Calculated properties

According to r2SCAN meta-GGA, K2RhF6 [P-3m1] has a T_N of 3.6 K, a T_MFA of 10 K, a Curie-Weiss temperature θ_CW of -8.9 K, a magnon bandwidth of 5.4 meV, a highest magnon speed of 3.4 km s⁻¹ and a min. magnon speed of 0.82 km s⁻¹. According to r2SCAN+U, Ni1 O2 Se1 [P1, no. 1] has a T_N of 28 K, a T_MFA of 110 K, a Curie-Weiss temperature θ_CW of -124 K, a magnon bandwidth of 24 meV, a highest magnon speed of 8.2 km s⁻¹ and a min. magnon speed of 1.9 km s⁻¹. At the r2SCAN+U level, F6 Hf1 Ni1 [R-3, no. 148] shows a T_N of 3.4 K, a T_MFA of 4.5 K, a Curie-Weiss temperature θ_CW of -4.6 K, a magnon bandwidth of 1.2 meV and a highest magnon speed of 0.81 km s⁻¹. According to r2SCAN+U, LiNbO3-type MnSnO3 has a T_N of 39 K, a T_MFA of 58 K, a Curie-Weiss temperature θ_CW of -77 K, a magnon bandwidth of 6.2 meV, a highest magnon speed of 2.2 km s⁻¹ and a min. magnon speed of 1.7 km s⁻¹. As measured, MnSnO3 (corundum, R-3c) has a Curie-Weiss temperature of -190 K (powder, high-pressure phase, fit above 50 K). At the r2SCAN meta-GGA level, As3 Be3 Gd1 [R-3, no. 148] shows a T_N of 11 K, a T_MFA of 16 K, a Curie-Weiss temperature θ_CW of 6.7 K, a magnon bandwidth of 2.3 meV and a highest magnon speed of 0.30 km s⁻¹. According to r2SCAN meta-GGA, F6 Pd1 Tl1 [P-1, no. 2] has a T_N of 12 K, a T_MFA of 16 K, a Curie-Weiss temperature θ_CW of -12 K, a magnon bandwidth of 9.4 meV, a highest magnon speed of 5.7 km s⁻¹ and a min. magnon speed of 2.2 km s⁻¹. At the r2SCAN+U level, perovskite YCrO3 shows a T_N of 71 K, a T_MFA of 99 K, a Curie-Weiss temperature θ_CW of -102 K, a magnon bandwidth of 18 meV and a highest magnon speed of 6.1 km s⁻¹. In the lab, it shows a Néel temperature of 141 K (perovskite). At the r2SCAN meta-GGA level, Ba3CaRu2O9 [P-3m1] shows a T_N of 220 K, a T_MFA of 408 K, a Curie-Weiss temperature θ_CW of -570 K, a magnon bandwidth of 71 meV, a highest magnon speed of 33 km s⁻¹ and a min. magnon speed of 25 km s⁻¹. At the r2SCAN meta-GGA level, Au1 Co2 Ta1 [P4/mmm, no. 123] (remark: The state that began with all its spins parallel has lost its moments, and lies 74 meV per spin above this order in r2SCAN, which is far less than parallel spins do in the model. So its spins don't follow the model, and none of these values can be relied on) shows a T_N of 431 K, a T_MFA of 633 K, a Curie-Weiss temperature θ_CW of -622 K, a magnon bandwidth of 697 meV and a highest magnon speed of 150 km s⁻¹. At the r2SCAN+U level, Fe2 Li4 O12 Te1 W1 [P1, no. 1] shows a T_N of 61 K, a T_MFA of 81 K, a Curie-Weiss temperature θ_CW of -27 K, a magnon bandwidth of 15 meV, a highest magnon speed of 4.1 km s⁻¹ and a min. magnon speed of 3.0 km s⁻¹. According to r2SCAN meta-GGA, BaCoN [Pnma] has a T_N of 182 K, a T_MFA of 919 K, a Curie-Weiss temperature θ_CW of -567 K and a min. magnon speed of 23 km s⁻¹. According to r2SCAN+rVV10, C10H6CuN4NiS4 [P4_2/mmc, no. 131] has a T_N of 8.3 K, a T_MFA of 13 K, a Curie-Weiss temperature θ_CW of -13 K, a magnon bandwidth of 6.9 meV, a highest magnon speed of 4.9 km s⁻¹ and a min. magnon speed of 2.1 km s⁻¹. According to r2SCAN meta-GGA, Fe3Al9Si [P63/mmc] has a T_N of 298 K, a T_MFA of 405 K and a magnon bandwidth of 240 meV. According to r2SCAN meta-GGA, S2 V3 [I4/mmm, no. 139] has a T_N of 838 K, a T_MFA of 1330 K, a Curie-Weiss temperature θ_CW of -1480 K, a magnon bandwidth of 678 meV, a highest magnon speed of 93 km s⁻¹ and a min. magnon speed of 39 km s⁻¹. At the r2SCAN+U level, Ba1 Co2 F8 Ni1 [P-1, no. 2] shows a T_N of 28 K, a T_MFA of 55 K, a Curie-Weiss temperature θ_CW of -35 K, a magnon bandwidth of 18 meV, a highest magnon speed of 1.3 km s⁻¹ and a min. magnon speed of 0.49 km s⁻¹. According to r2SCAN+rVV10, Br6 K2 Os1 [I4/mmm, no. 139] has a T_N of 108 K, a T_MFA of 141 K, a Curie-Weiss temperature θ_CW of -141 K, a magnon bandwidth of 36 meV, a highest magnon speed of 27 km s⁻¹ and a min. magnon speed of 21 km s⁻¹. At the r2SCAN+U level, F9 Ni2 Pb1 Tl3 [P-3m1, no. 164] shows a T_N of 57 K, a T_MFA of 101 K, a Curie-Weiss temperature θ_CW of -101 K, a magnon bandwidth of 26 meV, a highest magnon speed of 9.6 km s⁻¹ and a min. magnon speed of 7.5 km s⁻¹. At the r2SCAN meta-GGA level, Cu1 La2 O6 Zr1 [P2_1/m, no. 11] shows a T_N of 187 K, a T_MFA of 354 K and a Curie-Weiss temperature θ_CW of -175 K. According to r2SCAN meta-GGA, BaLaZnRuO6 [I-4] has a T_N of 16 K, a T_MFA of 44 K, a Curie-Weiss temperature θ_CW of -122 K, a magnon bandwidth of 14 meV and a highest magnon speed of 8.6 km s⁻¹. At the r2SCAN+U level, B2 Ca2 Mn1 O6 [P-1, no. 2] shows a T_N of 9.8 K, a T_MFA of 21 K, a Curie-Weiss temperature θ_CW of -25 K, a magnon bandwidth of 2.3 meV, a highest magnon speed of 1.6 km s⁻¹ and a min. magnon speed of 0.21 km s⁻¹. At the r2SCAN meta-GGA level, Ag1 Fe2 Hf3 [P4/mmm, no. 123] shows a T_N of 522 K, a T_MFA of 670 K and a Curie-Weiss temperature θ_CW of 594 K. At the r2SCAN meta-GGA level, Fe1 In1 Ti2 [P4/mmm, no. 123] (remark: With all its spins parallel, the crystal lies 20 meV per spin above this order in r2SCAN, which is far more than in the model. So its spins don't follow the model, and none of these values can be relied on) shows a T_N of 629 K, a T_MFA of 977 K, a Curie-Weiss temperature θ_CW of 919 K and a magnon bandwidth of 350 meV. At the r2SCAN meta-GGA level, Rh1 Sc4 [I4/m, no. 87] (remark: The state that began with all its spins parallel has lost its moments, and lies 15 meV per spin above this order in r2SCAN, which is far more than parallel spins do in the model. So its spins don't follow the model, and none of these values can be relied on) shows a T_N of 60 K, a T_MFA of 82 K, a Curie-Weiss temperature θ_CW of 59 K and a magnon bandwidth of 236 meV. According to r2SCAN meta-GGA, Ba2 O4 V1 [I4/mmm, no. 139] has a T_N of 88 K, a T_MFA of 207 K, a Curie-Weiss temperature θ_CW of -198 K, a magnon bandwidth of 121 meV and a highest magnon speed of 52 km s⁻¹.